Simulation summary

r2SCAN+U run on MnHfSnO₆ (#102) finished: rms displacement along one axis at 298 K (Mn) = 0.052 Å, rms displacement along one axis at 298 K (Hf) = 0.059 Å, rms displacement along one axis at 298 K (Sn) = 0.055 Å, rms displacement along one axis at 298 K (O) = 0.072 Å
r2SCAN with HSE06 band edges run on ordered Ga₀.₅Al₀.₅N (#156) finished: p type limit above valence band = 0.31 eV, n type limit below conduction band = -0.45 eV
r2SCAN+U run on Fr₂LiCeBr₆ (#225) finished: distance to the next valence band of its spin = 1.30 eV, distance to the valence top of the other spin = 1.31 eV
DFT-PBEsol run on MnPd₄ (#2), uniaxial strain ε = +1% along [010] finished: density of states within about 0.4 eV of the Fermi level = 1.088 states/eV per atom, largest spin moment on one atom = 3.815 μB, energy relative to the unstrained cell = 0.765 meV/atom, uniaxial stress, positive in tension = 1.733 GPa
r2SCAN+rVV10 run on MgGa₂Te₂Se₂ (#5) finished: energy above hull = 36 meV/atom, cohesive energy = 3.35 eV/atom, density = 4.80 g/cm³, formation energy with spin-orbit coupling = -0.731 eV/atom
r2SCAN+U run on MgPdV2O6 (C2/m) finished: formation energy = -2.15 eV per atom
DFT-r2SCAN run on Ca₂Pd₃CuSi₄ (#115) finished: elastic constant (C11) = 168 GPa, elastic constant (C12) = 52.9 GPa, elastic constant (C13) = 101 GPa, elastic constant (C33) = 158 GPa, elastic constant (C44) = 44.3 GPa, elastic constant (C66) = 28.7 GPa
r2SCAN+rVV10 run on WMoTe₂Se₂ (#156) finished: volume = 23.0 Å³ per atom